Computed values

Q: What does r²SCAN+rVV10 give for Bi2MgCaBa in #36 (at 300 K)?
A: The 50% quantile of the κ_L-weighted phonon frequency distribution is 36 cm^-1 and the 90% quantile of the κ_L-weighted phonon frequency distribution is 78 cm^-1.

Task: estimate the DFT (r2SCAN) result for Pd in Fm-3m (at 600 K).
Answer: 50% quantile of the κ_L-weighted phonon frequency distribution 113 cm^-1 and 90% quantile of the κ_L-weighted phonon frequency distribution 163 cm^-1

Q: What does r²SCAN+rVV10 give for BeLi2SiTe4 in #82 (at 600 K)?
A: The 50% quantile of the κ_L-weighted phonon frequency distribution is 33 cm^-1 and the 90% quantile of the κ_L-weighted phonon frequency distribution is 86 cm^-1.

Q: What does r²SCAN+rVV10 give for ordered Mg0.5Zn0.5Se in #115 (at 600 K)?
A: The 50% quantile of the κ_L-weighted phonon frequency distribution is 46 cm^-1 and the 90% quantile of the κ_L-weighted phonon frequency distribution is 99 cm^-1.

Task: estimate the r²SCAN+rVV10 result for SnIn2ZnAs4 in #121 (at 300 K).
Answer: 50% quantile of the κ_L-weighted phonon frequency distribution 36 cm^-1 and 90% quantile of the κ_L-weighted phonon frequency distribution 83 cm^-1

Q: What does r²SCAN+rVV10 give for Mg2BaSb2 in #164 (at 300 K)?
A: The 50% quantile of the κ_L-weighted phonon frequency distribution is 57 cm^-1 and the 90% quantile of the κ_L-weighted phonon frequency distribution is 91 cm^-1.

Q: What does DFT (r2SCAN) give for gallium orthotantalate in #65 (at 300 K)?
A: The 50% quantile of the κ_L-weighted phonon frequency distribution is 87 cm^-1 and the 90% quantile of the κ_L-weighted phonon frequency distribution is 272 cm^-1.

Q: What does r²SCAN+rVV10 give for Ca2Ba2As2O in #139 (at 300 K)?
A: The 50% quantile of the κ_L-weighted phonon frequency distribution is 45 cm^-1 and the 90% quantile of the κ_L-weighted phonon frequency distribution is 220 cm^-1.

Task: estimate the DFT (r2SCAN) result for BaNaP3O9 in #19 (at 600 K).
Answer: 50% quantile of the κ_L-weighted phonon frequency distribution 36 cm^-1

Task: estimate the DFT (r2SCAN) result for MnAg2GeS4 in #82 (at 300 K).
Answer: 50% quantile of the κ_L-weighted phonon frequency distribution 33 cm^-1 and 90% quantile of the κ_L-weighted phonon frequency distribution 116 cm^-1

Task: estimate the DFT (r2SCAN) result for ZnSr2Ge2O7 in #113 (at 300 K).
Answer: 50% quantile of the κ_L-weighted phonon frequency distribution 48 cm^-1 and 90% quantile of the κ_L-weighted phonon frequency distribution 365 cm^-1

Q: What does DFT (r2SCAN) give for CaPdSeO6 in P312 (at 300 K)?
A: The 50% quantile of the κ_L-weighted phonon frequency distribution is 96 cm^-1 and the 90% quantile of the κ_L-weighted phonon frequency distribution is 189 cm^-1.

Q: What does r²SCAN+U+rVV10 give for W2Rb3Cl9 in #194 (at 300 K)?
A: The 50% quantile of the κ_L-weighted phonon frequency distribution is 24 cm^-1 and the 90% quantile of the κ_L-weighted phonon frequency distribution is 60 cm^-1.

Task: estimate the DFT (r2SCAN) result for SrCa2WN4 in Pmn21 (at 300 K).
Answer: 50% quantile of the κ_L-weighted phonon frequency distribution 49 cm^-1 and 90% quantile of the κ_L-weighted phonon frequency distribution 143 cm^-1

Q: What does r²SCAN+rVV10 give for t-tellurium (at 300 K)?
A: The 50% quantile of the κ_L-weighted phonon frequency distribution is 28 cm^-1 and the 90% quantile of the κ_L-weighted phonon frequency distribution is 56 cm^-1.

Q: What does r²SCAN+U give for double perovskite MnNiSm2O6 (at 300 K)?
A: The 50% quantile of the κ_L-weighted phonon frequency distribution is 57 cm^-1 and the 90% quantile of the κ_L-weighted phonon frequency distribution is 155 cm^-1.

Task: estimate the r²SCAN+U result for Ba4Mn3HfO12 in R-3m (at 600 K).
Answer: 50% quantile of the κ_L-weighted phonon frequency distribution 59 cm^-1 and 90% quantile of the κ_L-weighted phonon frequency distribution 282 cm^-1

Task: estimate the r²SCAN+rVV10 result for ErCsSiS4 in #19 (at 300 K).
Answer: 50% quantile of the κ_L-weighted phonon frequency distribution 41 cm^-1 and 90% quantile of the κ_L-weighted phonon frequency distribution 125 cm^-1

Q: What does r²SCAN+U give for Cr2Sr3O6 in #139 (at 600 K)?
A: The 50% quantile of the κ_L-weighted phonon frequency distribution is 81 cm^-1 and the 90% quantile of the κ_L-weighted phonon frequency distribution is 375 cm^-1.

Q: What does DFT (r2SCAN) give for SnZn2SiAs4 in #82 (at 300 K)?
A: The 50% quantile of the κ_L-weighted phonon frequency distribution is 44 cm^-1 and the 90% quantile of the κ_L-weighted phonon frequency distribution is 95 cm^-1.

Q: What does DFT (r2SCAN) give for Zr2BaLiF11 in #87 (at 300 K)?
A: The 50% quantile of the κ_L-weighted phonon frequency distribution is 47 cm^-1 and the 90% quantile of the κ_L-weighted phonon frequency distribution is 180 cm^-1.

Q: What does r²SCAN+rVV10 give for tristrontium diphosphide in #206 (at 600 K)?
A: The 90% quantile of the κ_L-weighted phonon frequency distribution is 75 cm^-1.

Q: What does DFT (r2SCAN) give for TaSm3O7 in #20 (at 300 K)?
A: The 50% quantile of the κ_L-weighted phonon frequency distribution is 47 cm^-1 and the 90% quantile of the κ_L-weighted phonon frequency distribution is 162 cm^-1.

Q: What does r²SCAN+rVV10 give for CoInTiS3 in P21/m (at 300 K)?
A: The 50% quantile of the κ_L-weighted phonon frequency distribution is 76 cm^-1 and the 90% quantile of the κ_L-weighted phonon frequency distribution is 226 cm^-1.